Q: What does MACE-MPA-0 (machine-learned potential) give for Ni3Sn-type AlLa3?
A: The volume of the unit cell (8 atoms) is 245.0 Å³ and the volume per atom is 30.62 Å³.

Q: What does HSE12s give for Pt3PdSi2 [C222]?
A: The unit cell volume is 182.7 Å³ and the number of formula units Z is 2.

Q: What does GGA-PBEsol give for CrZrGe [I4/mmm]?
A: The volume of the unit cell is 190.7 Å³ and the number of atoms in the cell is 12.

Q: What does r2SCAN+rVV10 give for TaYF8 [P21/c]?
A: The conventional cell volume (Z = 4) is 506.0 Å³ and the volume per atom is 12.65 Å³.

Q: What does r²SCAN give for Ni4CuCa3Sr3O15 [R3]?
A: The unit cell volume (hexagonal axes, 78 atoms) is 923.5 Å³ and the volume per atom is 11.84 Å³.

Task: estimate the r²SCAN result for Ca2Sn3O8 [R-3m].
Answer: volume of the unit cell (hexagonal axes, 39 atoms) 542.9 Å³ and volume per atom 13.92 Å³

Task: estimate the PET-MAD-S 1.6 (machine-learned potential) result for Fr6Te2SeS [P3].
Answer: volume of the unit cell 470.2 Å³ and number of formula units Z 1

Task: estimate the r2SCAN+SOC result for RbK2PS4 [I-42m].
Answer: unit cell volume (16 atoms) 500.8 Å³

Task: estimate the r2SCAN+D3(BJ) result for SnO2 [Fd-3m].
Answer: cell volume 678.6 Å³ and number of formula units Z 8

Q: What does PET-MAD-S 1.6+D3(BJ) (machine-learned potential) give for CsTlCu2Br3Cl [P1]?
A: The volume of the conventional unit cell (Z = 1) is 257.4 Å³.

Q: What does GGA-PBEsol give for La2Li2Si2Ge [Cmc21]?
A: The conventional cell volume is 575.8 Å³ and the number of atoms in the cell is 28.

Task: estimate the GGA-PBEsol result for NbZrCN [P4/mmm].
Answer: volume of the conventional unit cell (Z = 1) 45.74 Å³

Q: What does r²SCAN give for Cu2RhLa8 [C2/m]?
A: The unit cell volume (Z = 2) is 650.8 Å³ and the volume per atom is 29.58 Å³.

Q: What does r2SCAN+rVV10 give for MgTl2GeSe4 [I-42m]?
A: The conventional cell volume is 424.5 Å³ and the number of atoms in the cell is 16.

Task: estimate the r2SCAN+U result for CdV2O10P2 [P21/c].
Answer: volume of the conventional unit cell 709.8 Å³ and number of formula units Z 4

Q: What does HSE12 give for ZnPb3STeSe2 [Amm2] (remark: doubtful: it relaxed to a cell whose proportions differ from the given one's by over 8%)?
A: The volume of the conventional unit cell is 478.6 Å³ and the number of formula units Z is 2.

Q: What does r²SCAN give for Cu2ZnSnS4 [I-42m]?
A: The cell volume is 317.6 Å³, the number of formula units Z is 2 and the volume per atom is 19.85 Å³.

Q: What does PET-OMat-S (machine-learned potential) give for Co3Pd5FeNi3 [P31m]?
A: The unit cell volume is 156.2 Å³ and the number of atoms in the cell is 12.

Task: estimate the r²SCAN result for Ni5HoSi3 [Pnma].
Answer: volume of the conventional unit cell (36 atoms) 456.8 Å³ and volume per atom 12.69 Å³

Q: What does LDA give for CsCl-type RuSc?
A: The unit-cell volume (2 atoms) is 30.78 Å³ and the volume per atom is 15.39 Å³.

Q: What does r²SCAN give for Os2Sc3SrGe [P4/nmm]?
A: The conventional cell volume (Z = 2) is 294.0 Å³ and the volume per atom is 21.00 Å³.

Task: estimate the r²SCAN result for Rb3CdAsBr2 [R3m].
Answer: conventional cell volume (hexagonal axes) 773.0 Å³, number of formula units Z 3 and volume per atom 36.81 Å³

Q: What does GGA-PBE give for Pb2Ga2ZrBa [Amm2]?
A: The cell volume V is 349.7 Å³, the number of formula units Z is 2 and the volume per atom is 29.14 Å³.

Q: What does r2SCAN+rVV10 give for Y2O4 [P-3m1]?
A: The unit cell volume (6 atoms) is 81.00 Å³ and the volume per atom is 13.50 Å³.

Task: estimate the r2SCAN+rVV10 result for BaGe2Cl6 [P-3].
Answer: unit cell volume 258.6 Å³ and number of formula units Z 1

Q: What does SevenNet-0 (machine-learned potential) give for IrCo3GeSi3 [Pm]?
A: The unit-cell volume (8 atoms) is 102.0 Å³.

Task: estimate the MACE-MPA-0 (machine-learned potential) result for LiC [Immm].
Answer: volume of the unit cell (8 atoms) 93.44 Å³

Task: estimate the HSE12s result for Pt2Rh3Ir2 [C2/m].
Answer: unit-cell volume 195.4 Å³ and number of formula units Z 2

Task: estimate the HSE06+D3 result for half-Heusler LuPtBi [F-43m].
Answer: unit-cell volume (12 atoms) 275.9 Å³ and volume per atom 22.99 Å³

Q: What does r2SCAN+rVV10 give for Ba3Sb2 [I-42d]?
A: The conventional cell volume (Z = 16) is 3474 Å³.

Task: estimate the GGA-PBEsol result for Ru2LuSi2 [I4/mmm].
Answer: unit cell volume 158.9 Å³, number of atoms in the cell 10 and volume per atom 15.89 Å³

Task: estimate the CHGNet 0.3.0 (machine-learned potential) result for brookite (TiO2).
Answer: cell volume V 265.1 Å³ and number of atoms in the cell 24